Calculated properties

Q: What does r2SCAN meta-GGA give for the Ti3Si (121) surface (P42/n, #86)?
A: The E_surf is 2.21 J m-2.

Q: What does ensemble Monte Carlo (on r2SCAN's valleys corrected by HSE06, with an input set by hand) give for Ca2CdSe3 (Cc) (bands: hse06, direction: fastest, kelvin: 300, field: 100, length: 50, alpha: 1.8) (remark: with an input chosen by hand)?
A: The electron v_d,max is 1.05 10⁷ cm/s, the field strength at which the electron drift velocity rises to 90% of its maximum is 93 kV/cm, the field E_p at the maximum of the electron velocity-field characteristic is 130 kV/cm, the relative decrease in electron velocity between the peak-velocity field and twice that field is 27 %, the electron v_d (100 kV/cm) is 0.98 10⁷ cm/s and the average electron energy at 100 kV/cm is 0.126 eV.

Task: estimate the r2SCAN meta-GGA result for Ca4La6IrPd39Al10 (Pmm2, #25).
Answer: net magnetization 0.00 μ_B/atom

Task: estimate the r2SCAN meta-GGA result for B2 IrAl (Pm-3m, #221) (-2.25% strain applied along the [001] axis).
Answer: lowest q = 0 optical phonon frequency ν_opt (minus sign if imaginary) 298.6 cm⁻¹

Task: estimate the r2SCAN meta-GGA result for EuAgSeF (P4/nmm, #129).
Answer: second-order elastic constant C11 108 GPa, second-order elastic constant C12 40.8 GPa, second-order elastic constant C13 46.8 GPa, second-order elastic constant C33 77.6 GPa, second-order elastic constant C44 29.9 GPa and second-order elastic constant C66 29.7 GPa

Task: estimate the r2SCAN meta-GGA result for Fe2Ni3Rh (Cmmm, #65).
Answer: logarithmic volume derivative of the magnetic moment 0.69 and bulk modulus of elasticity 201 GPa

Q: What does r2SCAN meta-GGA give for V2Ru3Rh3 (Pmmm, #47)?
A: The calculated E_gap is 0.00 eV.

Task: estimate the r2SCAN meta-GGA result for RuRh5B4 (C2/m).
Answer: calculated E_gap 0.00 eV

Task: estimate the r2SCAN+rVV10 result for YAsTe (Pnma, #62).
Answer: E_hull 0.0 meV per atom, atomization energy per atom 4.69 eV atom⁻¹, ρ 6.42 g cm⁻³ and SOC-corrected formation energy -1.386 eV atom⁻¹

Task: estimate the r2SCAN+rVV10 result for H2SO4 (C2/c).
Answer: ⟨q_Bader⟩(H) 0.68 e, ⟨q_Bader⟩(S) 4.07 e and ⟨q_Bader⟩(O) -1.36 e

Q: What does DFT (PBEsol) give for Sr5La3Ga2V6O24 (Cm, #8)?
A: The largest atomic magnetic moment is 0.86 Bohr magnetons, the magnetization is 0.18 T, the absolute DOS spin polarization at E_F is 93 % and the energy change from FM to the most stable non-FM ordering is 11 meV per magnetic atom.

Task: estimate the RPA@r2SCAN result for MgPdGa (I4mm, #107).
Answer: E_form -0.58 eV atom⁻¹

Task: estimate the r2SCAN+rVV10 result for TaN(11-20) [P-62m] on top of orthorhombic BaGeO3(001).
Answer: shortest interatomic distance across the interface 2.29 Å

Q: What does r2SCAN+rVV10 with HSE06 band edges give for a cubic Cu(111)/rhombohedral MgB9N(0001) stack (remark: this method failed a lab check: a barrier's change between two metals on one substrate)?
A: The n-type SBH is 1.43 eV and the p-type SBH is 0.93 eV.

Q: What does LAK give for Ti4NiPt (P4/mmm) (1 + 1 superlattice)?
A: The average DOS within approximately ±0.4 eV of the Fermi level is 0.696 states/eV per atom.

Q: What does r2SCAN meta-GGA give for Tl2Ni3Se4 (Fmmm) (remark: without LO-TO splitting)?
A: The maximum zone-center phonon frequency (no LO-TO splitting) is 298 cm⁻¹.